{"formula": "Mo₂NbVSe₈", "sg": "Pmm2", "xc": "PBEsol+DMFT", "Sommerfeld coefficient γ [mJ/(mol K²)]": 22.62}
{"formula": "Sn₂OF₂", "sg": "C2/m", "xc": "r2SCAN+rVV10", "constant-volume heat capacity (Cv, 50 K) [J/(mol K)]": 38.0, "constant-volume heat capacity (Cv, 100 K) [J/(mol K)]": 70.5, "constant-volume heat capacity (Cv, 200 K) [J/(mol K)]": 99.5, "constant-volume heat capacity (Cv, 298 K) [J/(mol K)]": 111.0, "constant-volume heat capacity (Cv, 600 K) [J/(mol K)]": 120.5, "constant-volume heat capacity (Cv, 1000 K) [J/(mol K)]": 123.0}
{"formula": "Mn5Si3-type Zr5Si3", "sg": "P63/mcm", "xc": "DFT-r2SCAN", "50 K vibrational entropy [J/(mol K)]": 12.0, "100 K vibrational entropy [J/(mol K)]": 57.6, "200 K vibrational entropy [J/(mol K)]": 150.4, "298 K vibrational entropy [J/(mol K)]": 219.2, "600 K vibrational entropy [J/(mol K)]": 351.2, "1000 K vibrational entropy [J/(mol K)]": 452.0}
{"formula": "Nb3In", "sg": "Cmcm", "xc": "DFT-r2SCAN", "hull distance [meV/atom]": 11, "cohesive energy [eV/atom]": 5.50, "total DOS at the Fermi energy [per eV per atom]": 0.58, "γ_band [mJ/(mol K²)]": 5.44, "volumetric mass density [g/cm3]": 8.72}
{"formula": "Y2MnC4", "sg": "P-1", "xc": "DFT-r2SCAN", "hull distance [meV/atom]": 23, "cohesive energy [eV/atom]": 6.35, "total DOS at the Fermi energy [per eV per atom]": 0.26, "γ_band [mJ/(mol K²)]": 4.20, "volumetric mass density [g/cm3]": 5.01}
{"formula": "TiVPt₂", "sg": "P4/mmm", "xc": "DFT-r2SCAN", "hull distance [meV/atom]": 0.0, "cohesive energy [eV/atom]": 6.03, "total DOS at the Fermi energy [per eV per atom]": 0.51, "γ_band [mJ/(mol K²)]": 4.80, "volumetric mass density [g/cm3]": 13.66, "formation energy E_f calculated with spin–orbit coupling (SOC) [eV/atom]": -0.842}
{"formula": "Zr₂TiAl₃", "sg": "P6₃/mmc", "xc": "DFT-r2SCAN", "hull distance [meV/atom]": 33, "cohesive energy [eV/atom]": 4.95, "total DOS at the Fermi energy [per eV per atom]": 0.80, "γ_band [mJ/(mol K²)]": 11.40, "volumetric mass density [g/cm3]": 4.67}
{"formula": "Zr3NbAl2C2", "sg": "P-3m1", "case": "P-3m1 order with 17% unlike pairs", "xc": "PBEsol+DMFT", "Sommerfeld coefficient γ [mJ/(mol K²)]": 5.936}
{"formula": "Ti₂AlC", "sg": "R3̄m", "xc": "PBEsol+DMFT", "Sommerfeld coefficient γ [mJ/(mol K²)]": 3.456, "observed": "Ti2AlC (MAX phase, P63/mmc): Sommerfeld coefficient 4.6 mJ/(mol K²) (low-temperature heat capacity)"}
{"formula": "Zr₂Pd₃Ag", "sg": "P4mm", "xc": "DFT-r2SCAN", "hull distance [meV/atom]": 0.0, "cohesive energy [eV/atom]": 5.07, "total DOS at the Fermi energy [per eV per atom]": 0.31, "γ_band [mJ/(mol K²)]": 4.32, "volumetric mass density [g/cm3]": 9.60}
{"formula": "BaZr4Se8", "sg": "R-3m", "xc": "r2SCAN+rVV10", "hull distance [meV/atom]": 20, "cohesive energy [eV/atom]": 5.39, "total DOS at the Fermi energy [per eV per atom]": 0.36, "γ_band [mJ/(mol K²)]": 11.2, "volumetric mass density [g/cm3]": 4.89}
{"formula": "Y₂Pd₄CuAs₃", "sg": "P4̄m2", "xc": "DFT-r2SCAN", "hull distance [meV/atom]": 91, "cohesive energy [eV/atom]": 4.54, "total DOS at the Fermi energy [per eV per atom]": 0.41, "γ_band [mJ/(mol K²)]": 9.6, "volumetric mass density [g/cm3]": 8.20}
{"formula": "Ba3Hf2MoO9", "sg": "C2/m", "xc": "r2SCAN+U", "50 K vibrational entropy [J/(mol K)]": 30, "100 K vibrational entropy [J/(mol K)]": 106, "200 K vibrational entropy [J/(mol K)]": 253, "298 K vibrational entropy [J/(mol K)]": 368, "600 K vibrational entropy [J/(mol K)]": 603, "1000 K vibrational entropy [J/(mol K)]": 788}
{"formula": "Cs3PuO4(OH)2·3H2O", "sg": "C2/c", "xc": "DFT-r2SCAN", "50 K vibrational entropy [J/(mol K)]": 78, "100 K vibrational entropy [J/(mol K)]": 178, "200 K vibrational entropy [J/(mol K)]": 338, "298 K vibrational entropy [J/(mol K)]": 458, "600 K vibrational entropy [J/(mol K)]": 714, "1000 K vibrational entropy [J/(mol K)]": 930}
{"formula": "Ti₃Co₃NiPtAl₂", "sg": "Cm", "xc": "PBEsol+DMFT", "Sommerfeld coefficient γ [mJ/(mol K²)]": 37.25}
{"formula": "BaCaAu5Si2", "sg": "P4/mmm", "xc": "DFT-r2SCAN", "hull distance [meV/atom]": 87, "cohesive energy [eV/atom]": 3.93, "total DOS at the Fermi energy [per eV per atom]": 0.28, "γ_band [mJ/(mol K²)]": 6.03, "volumetric mass density [g/cm3]": 9.28, "formation energy E_f calculated with spin–orbit coupling (SOC) [eV/atom]": -0.534}